DFT results

DFT-LDA predicts that InAg4Sn intermetallic (C2/m) has a DOS near EF (about ±0.2 eV) of 0.293 states/eV per atom.

DFT (PBEsol) gives the barium uranium copper oxide Ba2UCuO6 (Fm-3m) a formation energy from the elements of -2.66 eV per atom.

r2SCAN meta-GGA gives CoIr2 intermetallic (I4/mmm) a σ_abs/V for a small spherical nanoparticle in water at λ = 400–700 nm of 8.2 μm²/μm³ and a σ_abs/V for a small spherical nanoparticle in water at λ = 700–1350 nm of 2.0 μm²/μm³.

r2SCAN+rVV10 shifted to the HSE06 gap predicts that the rubidium plutonium bromide Rb3PuBr6 (P21/c) has a refractive index extrapolated to infinite wavelength of 1.63, an ε_inf of 2.66, a refractive index at 589 nm of 1.65, a zero-frequency electronic birefringence Δn(0) of 0.007, an optical anisotropy Δn (589 nm) of 0.007 and a reciprocal dispersive power of 47.